DFT results

- V2AlC MAX phase (P63/mmc, No. 194), neutral carbon vacancy, C-rich: DFT (r2SCAN) defect formation energy 2.54 eV
- BaAu4Si2 (Cmmm, No. 65): DFT (r2SCAN) field gradient Vzz (Ba) -2.84 ×10²¹ V/m², field gradient's asymmetry (Ba) 0.64, quadrupole coupling size (Ba) 16.2 MHz, highest NQR line (Ba) 8.64 MHz, field gradient Vzz (Si) 2.60 ×10²¹ V/m², field gradient's asymmetry (Si) 0.12